DFT results

FeI4Li2 [P-42m] | r²SCAN+rVV10 | total spin moment per formula unit 0.00 μB
Ca2V2O7 (calcium pyrovanadate) [C2/m] | HSE06 | total spin moment per formula unit 0.00 μB
Ba2IrNiO6 [Fm-3m] | LDA | total spin moment per formula unit 0.00 μB
Ba2CoN2 [I4/mmm] | PBEsol+SOC (remark: other calculations of this phase find no net moment) | total spin moment per formula unit 1.00 μB
Cr2MnSb3 [P-3m1] | LDA (remark: another spin order may be lower) | total spin moment per formula unit 7.70 μB
AlFe2 [Immm] | r2SCAN | total spin moment per formula unit 4.95 μB
Ba2Sb2Zn [Ibam] | r²SCAN+rVV10 | total spin moment per formula unit 0.00 μB
GaNaSi [P4/nmm] | r2SCAN | total spin moment per formula unit 0.00 μB
Cr4Si2Zr [P42/mnm] | PBE | total spin moment per formula unit 0.00 μB
Mo6N2PtRu3 [R32] | r2SCAN | total spin moment per formula unit 0.00 μB
Co2Ni3Te [P63/m] | r2SCAN | total spin moment per formula unit 5.35 μB
CoPt3O6 [Cmmm] | vdW-DF2 (remark: not the ground state) | total spin moment per formula unit 2.97 μB